Computed values

Mg3Zn3Se5O [R32] by r2SCAN → unit cell volume (hexagonal axes, 36 atoms) 776.2 Å³
TiHfN2 [R-3m, No. 166] by PBEsol → volume of the conventional unit cell (hexagonal axes) 124.8 Å³, number of formula units Z 3
niccolite (NiAs) by PBEsol → unit cell volume (Z = 2) 55.54 Å³, volume per atom 13.89 Å³
hexagonal CsMgCl3 by r2SCAN → volume of the unit cell (10 atoms) 285.5 Å³, volume per atom 28.55 Å³